r2SCAN run on La2 Mg1 O4 (I4/mmm), (0 0 1) slab, O-terminated, with La beneath finished: isotropic surface stress f (tensile positive) = 1.9 N/m
r2SCAN run on ordered Mg₀.₅Cd₀.₅ (Pmma), (1 0 1) slab, Mg-terminated, with Cd beneath finished: isotropic surface stress f (tensile positive) = 1.1 N/m
r2SCAN run on Ag2 Bi1 S3 (P1̄), (1̄ 1 1) slab, AgBi-terminated, with 2 S beneath finished: isotropic surface stress f (tensile positive) = 0.3 N/m
r2SCAN run on Cu1 Ho3 S7 Si1 (P6₃), (101̄0) slab, S-terminated, with S and Ho beneath (remark: 4f levels left out) finished: isotropic surface stress f (tensile positive) = 1.1 N/m
r2SCAN run on Ca2 Ir3 Mn1 (R3̄m), (0001) slab, terminated by half a layer of Mn, with Ca beneath finished: isotropic surface stress f (tensile positive) = 3.1 N/m
r2SCAN run on Y6Ir2O (P21/c), (010) surface, ending in 2 Y over Ir finished: isotropic surface stress f (tensile positive) = 1.1 N/m
r2SCAN run on Ag3 Ga1 La2 (Pmm2), (0 1 0) slab, terminated by half a layer of LaAg₂, with LaAgGa beneath finished: isotropic surface stress f (tensile positive) = 0.6 N/m
r2SCAN run on Co4 Mg1 Tb1 (F4̄3m), (1 1 0) slab, terminated by half a layer of Co, with TbMgCo₂ beneath finished: isotropic surface stress f (tensile positive) = 1.7 N/m
r2SCAN run on Ca1 In5 O8 (F4̄3m), (1 0 0) slab, terminated by half a layer of In, with 2 O beneath finished: isotropic surface stress f (tensile positive) = 0.9 N/m
r2SCAN run on Cu1 Mg5 O6 (C2/m), (0 2 1) slab, terminated by half a layer of O, with half a layer of Cu, half a layer of O and Mg beneath finished: isotropic surface stress f (tensile positive) = 1.1 N/m
r2SCAN run on Au2 Ga1 Mg1 Sr1 (I4̄m2), (1 1 2) slab, Au-terminated, with SrMgGa beneath finished: isotropic surface stress f (tensile positive) = 0.6 N/m
r2SCAN run on Ge2 La1 Ni2 Zr1 (P3̄m1), (101̄0) slab, NiGe-terminated, with LaZr beneath finished: isotropic surface stress f (tensile positive) = 0.7 N/m
r2SCAN run on CsCl-type PdBe, (1 1 0) slab, PdBe-terminated, with PdBe beneath finished: isotropic surface stress f (tensile positive) = 3.0 N/m
r2SCAN run on half-Heusler YNiBi (F4̄3m), (1 1 0) slab, YNiBi-terminated, with YNiBi beneath finished: isotropic surface stress f (tensile positive) = 1.1 N/m
r2SCAN run on Cu2 Hg1 S3 Se1 Si1 (Cm), (0 1 0) slab, Cu-terminated, with S beneath finished: isotropic surface stress f (tensile positive) = -0.1 N/m
r2SCAN run on LaGeS3 (P21/c), (001) surface, ending in S over GeS finished: isotropic surface stress f (tensile positive) = 0.8 N/m
r2SCAN run on Au2 In1 Th1 (Fm3̄m), (1 1 1) slab, terminated by half a layer of In, with Au beneath finished: isotropic surface stress f (tensile positive) = 1.6 N/m
r2SCAN run on tantalum disilicide (TaSi₂) (I4/mmm), (1 1 0) slab, TaSi₂-terminated, with TaSi₂ beneath finished: isotropic surface stress f (tensile positive) = 2.9 N/m
r2SCAN run on potassium tetrafluorocuprate(II) (K₂CuF₄) (Cmce), (0 0 1) slab, F-terminated, with K₂CuF₂ beneath finished: isotropic surface stress f (tensile positive) = 0.2 N/m
r2SCAN run on C4 Ir1 Sc3 (Immm), (0 0 1) slab, Sc-terminated, with 2 C beneath finished: isotropic surface stress f (tensile positive) = 2.3 N/m
r2SCAN run on Ba3Bi2O7 (I4/mmm), (110) surface, ending in half a plane of O over Ba3Bi2O3 finished: isotropic surface stress f (tensile positive) = 1.3 N/m
r2SCAN run on Ta1 Zn2 (P6₃/mmc), (112̄0) slab, Zn-terminated, with Ta₂Zn₂ beneath finished: isotropic surface stress f (tensile positive) = 2.2 N/m
r2SCAN+rVV10 run on Br4 K1 Tl1 (Pnna), (0 0 1) slab, terminated by 2 Br, with TlBr₂ beneath finished: isotropic surface stress f (tensile positive) = 0.0 N/m
r2SCAN run on hexagonal vanadium diboride, (101̄1) slab, B-terminated, with V beneath finished: isotropic surface stress f (tensile positive) = 4.8 N/m
r2SCAN run on C4 Hf1 Ta5 (C2/m), (2 0 1̄) slab, terminated by half a layer of Ta, with 2 C beneath finished: isotropic surface stress f (tensile positive) = 3.6 N/m